We ran r2SCAN meta-GGA on AlBeO₄Sc in No. 62 and found that its volume of the unit cell is 262.6 Å³, its number of atoms in the cell is 28 and its volume per atom is 9.380 Å³. When RuZr₃ in No. 223 is calculated with DFT (PBEsol), the unit cell volume is 153.4 Å³ and the number of formula units Z is 2. We ran r2SCAN meta-GGA on Cu₂NaO₃ in No. 65 and found that its unit cell volume (12 atoms) is 140.8 Å³. When H₄Li₃Na in No. 221 is calculated with r2SCAN meta-GGA, the cell volume is 78.32 Å³ and the number of formula units Z is 1. We ran HISS on Mn₃Si in No. 223 (remark: doubtful) and found that its unit cell volume (Z = 2) is 128.1 Å³ and its volume per atom is 16.02 Å³. We ran DFT (PBE) on zinc-blende CdS and found that its volume of the unit cell is 212.2 Å³ and its number of formula units Z is 4. When pyrochlore Lu₂O₇Sn₂ is calculated with MACE-MPA-0 (machine-learned potential), the unit-cell volume (88 atoms) is 1103 Å³. We ran MACE-MPA-0 (machine-learned potential) on Co₃Ge₂Nb in No. 123 and found that its volume of the unit cell (Z = 1) is 76.73 Å³ and its volume per atom is 12.79 Å³. We ran HSE06 hybrid DFT on AsISr₂ in No. 166 and found that its unit cell volume (hexagonal axes) is 436.6 Å³, its number of formula units Z is 3 and its volume per atom is 36.38 Å³. We ran r2SCAN meta-GGA on Ga₃Ni₂Pt in No. 65 and found that its volume of the conventional unit cell is 181.6 Å³ and its number of atoms in the cell is 12. When Te in No. 71 is calculated with DFT (PBE), the unit-cell volume is 200.0 Å³ and the number of atoms in the cell is 6. We ran SevenNet-l3i5 (machine-learned potential) on In2GaAlSb3P in Cm and found that its unit cell volume is 491.5 Å³ and its number of formula units Z is 2. When Ag₃Ni₃Sn₂ in No. 38 is calculated with vdW-DF-cx, the unit-cell volume (Z = 2) is 248.6 Å³ and the volume per atom is 15.54 Å³. When Hf₂S₄Se₂Ti in No. 8 is calculated with HSE06+D3(BJ), the cell volume (18 atoms) is 378.4 Å³. We ran HSE03 on NiPtZr₂ in No. 26 and found that its volume of the unit cell is 142.9 Å³ and its number of formula units Z is 2. When AuSb in No. 63 is calculated with r²SCAN+D4, the cell volume is 194.5 Å³ and the number of atoms in the cell is 8.